Q: What does r²SCAN give for Mg3Ru2 in P4132 (remark: metallic, and in good metals electrons carry most of the heat)?
A: The electronic thermal conductivity κe at 300 K estimated using the Wiedemann-Franz law is 12 W m-1 K-1, the bulk modulus divided by modulus of rigidity is 2.11, the longitudinal sound velocity is 5.85 km/s, the shear-wave speed cs is 3.15 km/s, the average sound velocity is 3.52 km/s, the Debye temperature is 411 K and the minimum lattice thermal conductivity is 1.0 W m-1 K-1.